DFT results

YIn4GaN6 (space group C2/m) | PBEsol | wavenumber of the lowest-lying optical phonon at the Brillouin zone centre (negative if imaginary) -100.2 1/cm
AgInSiS4 (space group I-4) | r²SCAN | root-mean-square displacement of Ag along one axis at 298 K 0.165 Å | root-mean-square displacement of In along one axis at 298 K 0.117 Å | root-mean-square displacement of Si along one axis at 298 K 0.107 Å | root-mean-square displacement of S along one axis at 298 K 0.125 Å
cubic GaP(110)/cubic MgS(100) | r2SCAN+rVV10 | work of separation 0.58 J m⁻² | minimum atom–atom distance between film and substrate 2.58 Å | interface dipole 1.22 eV
Rb2AcTa2O7 (space group I4/mmm) | r²SCAN | wavelength at the reflectance minimum 630 nm | reflectivity at the dip wavelength 5 %
fergusonite NdNbO$_4$ | r²SCAN | stiffness coefficient c$_{11}$ 193 GPa | stiffness coefficient c$_{12}$ 56.9 GPa | stiffness coefficient c$_{13}$ 125 GPa | stiffness coefficient c$_{22}$ 197 GPa | stiffness coefficient c$_{23}$ 98.6 GPa | stiffness coefficient c$_{33}$ 262 GPa
C$_{16}$H$_{11}$FO$_4$ (space group P$\bar{1}$) | r2SCAN+rVV10 | principal component of the electric field gradient at the fluorine site 27.1 ×10²¹ V/m² | EFG asymmetry (F) 0.17
ZnGeO$_3$ ilmenite, H in an interstitial position | r2SCAN with HSE06 band edges | (+1/0) donor level above the valence band 4.40 eV | (+1/0) donor level below the conduction band 0.02 eV
CsTlZn$_2$Cl$_8$ (space group R$\bar{3}$) | r2SCAN+rVV10 shifted to the HSE06 gap | long-wavelength limit of the optical refractive index n$_∞$ 1.88 | ε$_∞$ 3.53 | index of refraction n for 589 nm light 1.96 | optical anisotropy Δn in the long-wavelength limit 0.014 | refractive-index anisotropy at 589 nm 0.029 | optical absorption edge at 1 μm⁻¹ (direct transitions only) 2.66 eV
pyrophanite (MnTiO$_3$) | r²SCAN | calculated density 4.66 g/cc | formation energy with respect to competing phases -34 meV/atom | cohesive energy (E$_{coh}$) 6.11 eV/atom [expt.: density 4.54 g/cm³ (pyrophanite, specific gravity of mineral)]
Y$_3$Mg$_9$Pd$_2$ (space group Immm) | r²SCAN | DOS at the Fermi level 0.77 per eV per atom
C$_{10}$H$_6$Br$_2$Cl$_2$CuI$_2$N$_2$ (space group C2/c) | r2SCAN+rVV10 | size of the N NMR quadrupolar coupling C$_Q$ 2.42 MHz | maximum nitrogen nuclear quadrupole resonance (NQR) frequency 1.99 MHz | principal component of the electric field gradient at the iodine site 116 ×10²¹ V/m² | EFG asymmetry (I) 0.08 | size of the I NMR quadrupolar coupling C$_Q$ 1935 MHz | maximum iodine nuclear quadrupole resonance (NQR) frequency 580 MHz
Nb$_6$FeAl$_2$ (space group P$\bar{6}$2m) | r²SCAN | imaginary dielectric function ε$_2$ (interband only) at 0.5 eV 66 | imaginary dielectric function ε$_2$ (interband only) at 0.75 eV 53 | imaginary dielectric function ε$_2$ (interband only) at 1 eV 38 | imaginary dielectric function ε$_2$ (interband only) at 1.25 eV 35 | imaginary dielectric function ε$_2$ (interband only) at 1.5 eV 33 | imaginary dielectric function ε$_2$ (interband only) at 2 eV 26
TiAg$_3$Au$_{12}$ (space group P4/mmm) | r²SCAN | mean atomic volume 17.4 Å^3/atom
Au$_6$Pt$_5$ (space group Immm) | r²SCAN | calculated density 18.84 g/cc | mean nearest-neighbor separation 2.759 Å | unit cell dimension a 4.053 Å | lattice parameter b 7.918 Å | mean distance between the Pt site and its first-shell neighbors 2.828 Å
CsGaF$_4$ (space group P4/mmm) | PBEsol | average ε$_∞$ 2.394 | orientationally averaged refractive index in the long-wavelength limit 1.547 | optical anisotropy Δn (n$_e$ − n$_o$) -0.017
alpha-Al2O3 (space group R-3c), Ge on Al's site next to Zr on Al's site | HSE06 | spin magnetic moment in the +2 charge state 0 μB | spin magnetic moment in the 0 charge state 0 μB | spin magnetic moment in the -1 charge state 1 μB | spin magnetic moment in the -2 charge state 0 μB
LiYMo$_6$Se$_8$ (space group P1) | r²SCAN | formation energy from the elements -0.90 eV/atom
AlAs0.969N0.031 (space group F-43m), random alloy | r²SCAN | mixing enthalpy 29.4 meV/atom | alloy interaction parameter 1.975 eV per shared site | calculated density 3.72 g/cc | departure of the cell volume from Vegard's law (positive if larger) -0.2 %
CaPt$_2$InSn (space group P2$_1$/m) | r²SCAN | unscreened free-electron (Drude) plasma energy 4.46 eV | minimum Drude plasma frequency over polarization directions 3.64 eV | lowest plasmon energy 12.04 eV | negative of the ratio of the real to the imaginary part of the permittivity at 633 nm 0.73 | total solar absorptance of an opaque surface 34 % | VLT (10 nm film) 32 %
MgSnSi2O6 (space group C2/c) | r²SCAN | O 2p orbital occupancy per atom 5.2 | barycentre of the filled part of the O 2p band referenced to the valence band edge E$_v$ -4.11 eV
scotlandite (PbSO$_3$) | r²SCAN | bulk modulus B$_0$ 61 GPa
Sn$_6$PoSe$_5$ (space group C2/m) | r2SCAN+rVV10 | Fermi-level DOS projected onto Sn 5s orbitals (per eV per Sn atom) 0.00 | Fermi-level DOS projected onto Sn 5p orbitals (per eV per Sn atom) 0.002 | Fermi-level DOS projected onto Po 6p orbitals (per eV per Po atom) 0.001 | Fermi-level DOS projected onto Se 4p orbitals (per eV per Se atom) 0.001
LiAlAs$_2$O$_7$ (space group C2) | r²SCAN | upper bound on the polarization switching barrier 640 meV/atom | intrinsic coercive field E$_c$ (upper bound) 349 MV/cm | energy of the nonpolar reference structure relative to the polar phase 500 meV/atom
Rb$_3$Tm$_2$SbTe$_6$ (space group C2/m) | r2SCAN+rVV10 | effective electron mass at 5° to the ab-plane normal 0.86 m_e | effective electron mass at 5° to the a direction 1.7 m_e | m$_e$* along b 2.4 m_e
Ni3Co3S8 (space group R-3m) | r²SCAN | unscreened free-electron (Drude) plasma energy 2.98 eV | lowest plasmon energy 22.33 eV | total solar absorptance of an opaque surface 49 % | VLT (10 nm film) 24 % | width of the hyperbolic region 0.00 eV | mean imaginary dielectric constant ε₂ due to interband transitions at wavelengths of 800 to 2500 nm 21
K$_4$TlPu$_3$O$_{12}$ (space group I4/m) | r2SCAN+U | principal component of the electric field gradient at the potassium site 2.20 ×10²¹ V/m² | EFG asymmetry (K) 0.55 | size of the K NMR quadrupolar coupling C$_Q$ 3.21 MHz | maximum potassium nuclear quadrupole resonance (NQR) frequency 1.68 MHz | principal component of the electric field gradient at the thallium site -2.78 ×10²¹ V/m² | EFG asymmetry (Tl) 0.00
tetragonal BiOCl, N substituting for O, in the growth that favours it most | r2SCAN+rVV10 with HSE06 band edges | ΔE$_f$(q = +2) with the Fermi energy at the VBM 0.56 eV | ΔE$_f$(q = 0) with the Fermi energy at the VBM 3.04 eV | ΔE$_f$(q = -1) with the Fermi energy at the VBM 3.99 eV
C$_{16}$H$_{14}$INO (space group P2$_1$) | r2SCAN+rVV10 | hull distance 274 meV/atom | cohesive energy (E$_{coh}$) 5.00 eV/atom | calculated density 1.71 g/cc | formation energy with SOC 0.009 eV/atom
Mg2Sc2MoWO8 (space group C2/m), at 5 GPa | PET-OMat-S (machine-learned potential) (remark: not the ground state; doubtful: it relaxed to a cell whose proportions differ from the given one's by over 8%) | wavenumber of the lowest-lying optical phonon at the Brillouin zone centre (negative if imaginary) 101.8 1/cm
MoAu$_8$ (space group I4/mmm) | PBEsol | shear sound speed (polycrystalline) 1.072 km s⁻¹ | Debye temperature from elastic constants 141.5 K
Li7Sr8Mg3Ga8Al14N31 (space group P1) | HSE06 | calculated E$_g$^SOC 3.48 eV
Ti$_3$Mn$_4$Ge$_4$ (space group Immm) | r²SCAN | mean atomic volume 15.2 Å^3/atom